r²SCAN predicts that monoclinic intermetallic Ti₃CoPt [P2₁/m] has a net magnetic moment of 0.00 μB/atom. r²SCAN+rVV10 predicts that monoclinic GeSiS₃ [P2₁/c] has a net magnetic moment of 0.00 μB/atom. HSE06 predicts that tetragonal dysprosium silver selenide DyAgSe₂ [I4₁md] (remark: 4f moments left out) has a net magnetic moment of 0.00 μB/atom. r²SCAN+D4 predicts that monoclinic GeSeS [Pc] has a net magnetic moment of 0.00 μB/atom.